Calculated properties

Compound  Space group  System  Theory  Remark  Result  observed
Pu3Al  P4mm  +3.6% biaxial strain parallel to (001)  HSE06  -  calculated band gap Eg 0.00 eV  -
Ba3SrSb2O9  P63/m  -  r²SCAN  -  crystal density 5.97 g/cc; energy relative to competing phases -39 meV/atom; crystal binding energy relative to isolated atoms 5.11 eV per atom  -
Nd3SbO7  Cmcm  -  r²SCAN  -  mean atoms-in-molecules (AIM) basin volume for Nd 16.5 Å3; mean atoms-in-molecules (AIM) basin volume for Sb 9.2 Å3; mean atoms-in-molecules (AIM) basin volume for O 14.6 Å3  -
Ag2Ga2Te3Se  C2  gallium on the silver site  r²SCAN+rVV10 with HSE06 band edges  further charges may be stable  E(+2/+1) - E_VBM 0.70 eV; E_CBM - E(+2/+1) 0.56 eV; E(+1/0) - E_VBM 0.74 eV; E_CBM - E(+1/0) 0.52 eV  -
cubic quadruple perovskite SrMn7O12  -  -  r²SCAN+U  -  μ_0M_s 1.54 T; Fermi-level spin polarization 100 %  -
lithium orthogermanate  Cmcm  interstitial hydrogen, under the most favorable growth conditions for the defect  r²SCAN with HSE06 band edges  -  formation energy (EF = Eg/2) 1.33 eV  -
chalcopyrite cadmium silicon arsenide  I-42d  -  PBEsol  -  ΔEf -0.10 eV per atom  formation enthalpy -74.5 kJ/mol, or -0.193 eV/atom
BaCuSi4O10  P4/ncc  (001) surface, ending in half a plane of Ba over CuO4, from the bulk band edges  HSE06  -  surface ionization potential 5.06 eV  -
TiGeTe4  Cmc21  -  r²SCAN+rVV10+SOC  doubtful: it includes the strain energy of another functional's geometry  ΔEf -0.43 eV per atom  -
Sc4AsSeS2  P2/m  -  r²SCAN  -  ρλ product along the least favorable axis 19.2 ×10⁻¹⁶ Ω m²  -
gallium nitride  -  gallium on the nitrogen site, under the most favorable growth conditions for the defect  r²SCAN with HSE06 band edges  further charges may be stable  formation energy (EF = Eg/2) 5.75 eV  -
CaCr4S8  R-3m  -  r²SCAN  -  μ_0M_s 0.43 T; Fermi-level spin polarization 93 %  -
SrMgSn  P63mc  -  r²SCAN  -  Im ε_inter at ħω = 0.5 eV 0.37; Im ε_inter at ħω = 0.75 eV 0.25; Im ε_inter at ħω = 1 eV 0.35; Im ε_inter at ħω = 1.25 eV 5.5; Im ε_inter at ħω = 1.5 eV 13; Im ε_inter at ħω = 2 eV 45  -
HfFeP  Pnma  -  r²SCAN  -  log-log slope of magnetic moment versus volume 1.94; inverse volume compressibility 169 GPa  -
Sr2SeF2  P-3m1  -  the study of doping limits (r²SCAN, against HSE06's band edges)  -  p-type doping limit relative to the valence band maximum -0.11 eV; n-type doping limit below the CBM 0.19 eV  -
Pb5I2F8  R3m  electrons as charge carriers  r²SCAN with spin–orbit coupling  -  S at carrier concentration 1e+18 cm⁻³ and T = 600 K -679 uV/K; S at carrier concentration 1e+19 cm⁻³ and T = 600 K -480 uV/K; S at carrier concentration 1e+20 cm⁻³ and T = 600 K -281 uV/K; S at carrier concentration 1e+21 cm⁻³ and T = 600 K -81 uV/K  -